beta-MgAgSb [P4/nmm] | r²SCAN | net magnetization: 0.00 Bohr magnetons per atom